First-principles data

* TiCo<sub>2</sub>B<sub>4</sub>(011) slab [Immm, no. 71], outermost layer a half-occupied layer of Ti, subsurface Co: DFT-r2SCAN tensile surface stress averaged over directions 0.8 N/m
* Cu<sub>2</sub>TiS<sub>4</sub>(011) slab [Imma, no. 74], outermost layer a half-occupied layer of CuTi<sub>2</sub>, subsurface 3 S: DFT-r2SCAN tensile surface stress averaged over directions -0.7 N/m